Calculated properties

Formula	Symmetry	Method	Remark	Result
Ba2CeZrO6	C2/m, no. 12	r2SCAN	-	net moment 0.00 μB/formula unit
CsCl-type VTc	-	PBEsol	-	net moment per formula unit 0.00 μB
Ti2WO7	C2/m, no. 12	r²SCAN+U	-	total magnetic moment 0.00 μB per formula unit
Li2BaTe2	Pnma, no. 62	r²SCAN+rVV10	-	total magnetization per formula unit 0.00 μ_B
Co3Ga4	C2/m, no. 12	r2SCAN	-	net magnetic moment 2.97 μB per formula unit
LaMg2Pd	Cmcm, no. 63	r2SCAN	-	total magnetic moment 0.00 μB/formula unit
MoB2O6	Pmn21, no. 31	r²SCAN+U	-	magnetic moment 0.00 μB/formula unit
CrH2IO6	P1, no. 1	r2SCAN	-	magnetic moment 0.00 μB/formula unit
Ti5Mn4Cu	P4/mmm	SOGGA	doubtful: the run may have ended in a false, metastable or unconverged electronic or spin state	total magnetic moment 0.00 μB per formula unit
Mn2CrTcO6	P1, no. 1	r²SCAN+U	the magnetic order is undecided	net magnetic moment 9.0 μB per formula unit
cobaltous chloride	Pa-3, no. 205	r²SCAN+rVV10	-	total spin moment 0.00 μB/formula unit
Y2Fe3Si5	Ibam, no. 72	r2SCAN	-	magnetic moment 0.00 μB/formula unit
Sc5O2N3	R-3m, no. 166	r2SCAN	-	magnetic moment per formula unit 0.00 μB
Rb2CaMnI6	R-3, no. 148	r²SCAN+U+rVV10	-	net magnetic moment 0.00 μB/formula unit
CoPt3Cu5	Fmm2, no. 42	PBEsol	another spin order may be lower	total spin moment 2.56 μB/formula unit
vanadium(IV) oxide	P63/mmc, no. 194	rVV10	-	net magnetic moment 0.69 μB/formula unit
Cs2La6Ge5Se7	P1, no. 1	r2SCAN	-	net moment per formula unit 0.00 μB
PdAu2Cd	P4/mmm, no. 123	LDA	-	total spin moment 0.00 μB per formula unit
Pb2TiCrO6	P4/mmm, no. 123	r2SCAN	another spin order may be lower	total magnetic moment 2.00 μB per formula unit
Cs2PuO2Br4	C2/m, no. 12	r2SCAN	-	total magnetization per formula unit 2.00 μ_B
Ta6AuC5	P63/mmc, no. 194	r2SCAN	-	magnetic moment per formula unit 0.00 μB
IrSb2	Pa-3, no. 205	r²SCAN+rVV10	-	magnetic moment per formula unit 0.00 μB
Sr2La6O9	R-3m, no. 166	r2SCAN	the magnetic order is undecided	net magnetic moment 1.46 μB per formula unit
Ti2MoAu	Fm-3m, no. 225	r2SCAN	-	magnetic moment per formula unit 0.00 μB